Simulation summary

formula & space group & method & result \\
\hline
NiCoFe & C2/m & MEAM (force field) & unit cell volume (Z = 4) 135.9 Å³ \\
Au$_{2}$BrI & Amm2 & PBE+D3(BJ) & unit cell volume (8 atoms) 223.7 Å³ \\
Ta$_{4}$Ir$_{4}$Sr$_{7}$NaO$_{24}$ & P1 & r²SCAN & unit cell volume (40 atoms) 500.0 Å³ \\
chalcopyrite copper indium diselenide & I-42d & revPBE+D3 & unit cell volume (16 atoms) 396.3 Å³ \\
Y3ScSb4 & Pm-3m & GGA-PBEsol & unit cell volume 221.6 Å³; number of atoms in the cell 8; volume per atom 27.71 Å³ \\
TcPbO$_{3}$ & Cmc2$_{1}$ & r²SCAN & unit cell volume (40 atoms) 550.8 Å³ \\
RuAgLaO$_{4}$ & Pmc2$_{1}$ & r²SCAN & unit cell volume (Z = 4) 400.7 Å³ \\
SiSn & Pmma & SevenNet-l3i5 (machine-learned potential) & unit cell volume 109.2 Å³; number of formula units Z 2 \\
Pb3Si2C & I-4m2 & r²SCAN & unit cell volume 312.4 Å³; number of formula units Z 2 \\
Cu5InF8 & I-4 & HISS & unit cell volume (Z = 2) 351.0 Å³; volume per atom 12.54 Å³ \\
Zn$_{2}$Cd$_{2}$Mg$_{2}$Te$_{5}$Se & C2 & GGA-PBEsol & unit cell volume (Z = 2) 733.4 Å³ \\
SnIrLi & Cmcm & r²SCAN & unit cell volume (Z = 4) 215.5 Å³ \\